First-principles data

monoclinic GaAl2Ir3Sr3Ba3 [Cm], +1.6% strain applied along the [010] axis by DFT (LDA) => density of states within about 0.4 eV of the Fermi level 0.833 states/eV per atom
monoclinic SnTa2Se4 [Cm], neutral V_Se (3-fold site), 35 atoms per supercell by DFT-HSE06 => density of states within about 0.4 eV of the Fermi level 0.255 states/eV per atom
monoclinic NiCo8Ag2 [C2/m], at the lattice parameters of Rh2Co8Ni by DFT-PBEsol => density of states within about 0.4 eV of the Fermi level 0.964 states/eV per atom, spin polarisation near the Fermi level -63.87 %, largest spin moment on one atom 1.673 μB
trigonal GaIn2Mg7 [P3m1], neutral V_Mg (next to 4 In and 6 Mg), 70 atoms per supercell by DFT-r2SCAN => density of states within about 0.4 eV of the Fermi level 0.346 states/eV per atom
hexagonal W3Te4 [P63/m] by MS2 => density of states within about 0.4 eV of the Fermi level 0.542 states/eV per atom
tetragonal Al2NiPtCo2 [P-4m2] by DFT-PBEsol => density of states within about 0.4 eV of the Fermi level 1.214 states/eV per atom, highest zone-centre vibration of the computed cell 415.2 cm⁻¹
monoclinic ordered Ru2Si0.5Ge0.5 [P21/c], 2/2 superlattice by DFT-HSE06 => density of states within about 0.4 eV of the Fermi level 0.526 states/eV per atom
trigonal Bi3NiCo2La9 [P-3m1], +2.4% strain applied along the [1-100] axis by DFT-r2SCAN (remark: doubtful: the cells may differ in a second way, such as a distortion that only some of them made, so their differences needn't come from the stated change) => density of states within about 0.4 eV of the Fermi level 0.873 states/eV per atom